At the r2SCAN+U+rVV10 level, CrSn2O6 (Pca21) shows a unit-cell volume of 785.5 Å³ and a number of atoms in the cell of 72. According to rev-vdW-DF2, InBiS$_2$ (P3m1, No. 156) has a cell volume of 146.8 Å³, a number of formula units Z of 1 and a volume per atom of 36.70 Å³.